Computed values

Calculations on YScN2 (R-3m) (at T = 600 K) with r²SCAN yield a lattice thermal conductivity (kL) of 7.0 W/(m·K), an isotopically pure κph of 7.0 W/(m·K), a polycrystalline lattice thermal conductivity (100 nm grain size) of 5.5 W/(m·K), a thermal diffusivity α (lattice only) of 2.3 mm²/s, an isochoric heat capacity Cv of 3.00 MJ/(m³ K) and an anharmonic phonon linewidth as a percentage of phonon frequency (weighted by heat capacity) of 4.2. With PBEsol+DMFT, we obtain for Ni4Mg2In5Sn (P-42m) a largest paramagnetic-state d-shell local moment at long times of 0.043 μB, a largest unscreened (instantaneous) d-shell local moment of 0.925 μB and a quasi-particle mass in units of the bare band mass of 1.136. With r2SCAN+rVV10, we obtain for LiCl2 (P-1) an effective mass of electrons of 1.90 m0. With r²SCAN, we obtain for CaZrPt (P4/nmm) a CIELAB lightness L* of 76, an a* (CIELAB colour) of -7, a b* value of 26 and a chroma C* of 27. Calculations on AlMoSbO6 (P-31c) with r2SCAN shifted to the HSE06 gap yield a calculated energy difference ΔE (absorption onset minus band gap) of 0.08 eV, an energy at which direct absorption first reaches 10 per micrometre of 3.35 eV, an absorption coefficient at 589 nm from direct transitions of 2.5 per μm and a maximum theoretical PV efficiency for a 0.5-micrometer-thick absorber (direct absorption only) of 17.0 %. With r²SCAN, we obtain for Ag3Cu3Pt (Cmcm) (biaxial ε∥ = +1%, (100) plane) a density of states within about 0.4 eV of the Fermi energy of 0.290 states/eV per atom, an E_strained − E_unstrained of 1.614 meV per atom and an average in-plane normal stress (+ tensile, − compressive) of 1.689 GPa. Calculations on n-type carriers in AgZn2InTe4 (I-42m) with HSE06 with spin–orbit coupling yield a thermopower at 300 K for a doping level of 1e+18 cm⁻³ of -212 μV K⁻¹, a thermopower at 300 K for a doping level of 1e+19 cm⁻³ of -72 μV K⁻¹ and a thermopower at 300 K for a doping level of 1e+20 cm⁻³ of -26 μV K⁻¹. Calculations on PtSnSe4 (C2/m) (at T = 600 K) with r2SCAN+rVV10 yield a frequency at which the normalised accumulated lattice thermal conductivity for 100 nm crystallites reaches 50% of 63 cm-1 and a frequency at which the normalised accumulated lattice thermal conductivity for 100 nm crystallites reaches 90% of 115 cm-1. With r2SCAN+rVV10, we obtain for amorphous 57.7PbO–19.4Bi2O3–22.9SiO2 (mol%) (remark: a learned potential made the glass; the cells have voids) a harmonic vibrational heat capacity per unit mass at 500 K of 0.272 J g⁻¹ K⁻¹ and a harmonic vibrational heat capacity per unit mass at 600 K of 0.280 J g⁻¹ K⁻¹. Calculations on W6PCl17 (C2) with r2SCAN+U+rVV10 (remark: without LO-TO splitting) yield a top zone-centre optical mode of 401 cm-1. Calculations on amorphous 29.9In2O3-42.9ZnO-27.3SnO2 (mol%) with r²SCAN (remark: a learned potential made the glass) yield a dielectric constant κ (static) of 15.416. With r2SCAN+rVV10, we obtain for a Se dopant on an In site (Se_{In}) in roquesite (CuInS2) (substitution level 1/8) (remark: doubtful: it includes the strain energy of another functional's geometry) a substitutional energy of 3.44 eV. Calculations on p-type carriers in CuAlGeSe4 (I-4) with HSE06 with spin–orbit coupling yield a peak thermoelectric power factor per relaxation time at 300 K of 18 ×10¹⁰ W/(m K² s), a peak thermoelectric power factor per relaxation time at 600 K of 49 ×10¹⁰ W/(m K² s) and a peak thermoelectric power factor per relaxation time at 900 K of 72 ×10¹⁰ W/(m K² s). Calculations on a rhombohedral BaTiO3(11-20)/orthorhombic CrSBr(001) stack with r2SCAN+rVV10 with HSE06 band edges yield a hole barrier from the film into the substrate of -0.07 eV and an electron barrier from the substrate into the film of 1.87 eV. Calculations on BaPd2Zn (R-3m) with r²SCAN yield a barium electric field gradient (Vzz) of -14.6 ×10²¹ V/m², an asymmetry parameter of the electric field gradient at Ba of 0.00, a size of the Ba NMR quadrupolar coupling CQ of 83.1 MHz, a highest pure quadrupole resonance frequency of barium of 41.5 MHz, a palladium electric field gradient (Vzz) of 9.69 ×10²¹ V/m² and an asymmetry parameter of the electric field gradient at Pd of 0.00. Calculations on Ca2HfO4 (Pbam) with r²SCAN yield a hole Fröhlich coupling constant of 5.1 and a Fröhlich α for electrons of 2.5. With HSE06, we obtain for a P-on-In antisite (P_{In}) in ordered InAs0.875P0.125 (F-43m) (crystallographic site 16e, x/a = 0.13, y/b = 0.13, z/c = 0.13) (remark: further charges may be stable) a (2+/1+) double donor level above the valence band of 0.52 eV, a (2+/1+) double donor level below the conduction band of 0.01 eV, a (1+/0) donor level above the valence band of 0.53 eV and a donor ionization energy (1+/0) of 0.00 eV. Calculations on EuSb2O4Cl (P4/mmm) with r²SCAN yield a V/N of 16.0 Å³ per atom. With r2SCAN shifted to the HSE06 gap, we obtain for ZnPdO3 (R-3) a refractive index extrapolated to infinite wavelength of 2.76, an ε∞ of 7.60, a n(589 nm) of 3.02, an optical anisotropy Δn in the long-wavelength limit of 0.073, a Δn at 589 nm of 0.070 and a reciprocal dispersive power of 7.4. With HISS, we obtain for RhAu3Cu4 (I4/mmm) (remark: without LO-TO splitting) a top zone-centre optical mode of 215 cm-1. With HSE06, we obtain for BiHfSbO6 (P-31c) an ε∞ of 4.48, a RI of 2.12, a double refraction of 0.064, a reflectance in the transparent region below the gap of 0.129 and an electronic dipole polarizability of 16.0 Å³ per formula unit. With r2SCAN with HSE06 band edges, we obtain for a Li dopant on a Sr site (Li_{Sr}) in SrCaZnP2 (Cmc2_1) (defect formation energy minimized over growth conditions) a defect formation energy of the 0 charge state for EF at the valence band edge of 1.47 eV and a defect formation energy of the -1 charge state for EF at the valence band edge of 1.49 eV. Calculations on LiN3 (R-3m) (+2.25% shear strain between [0001] and [1-100]) with evGW0@r2SCAN (remark: doubtful: the step to a band edge, which was taken from another method's bands, may not hold here) yield a calculated minimum direct energy gap of 8.005 eV. With HSE06 with spin–orbit coupling, we obtain for p-type carriers in Li2B10H10 (P6_422) (remark: The holes are so heavy that they may hop rather than move in bands, which the calculation assumes) a peak thermoelectric power factor per relaxation time at 600 K of 4.8 ×10¹⁰ W/(m K² s) and a peak thermoelectric power factor per relaxation time at 900 K of 5.5 ×10¹⁰ W/(m K² s).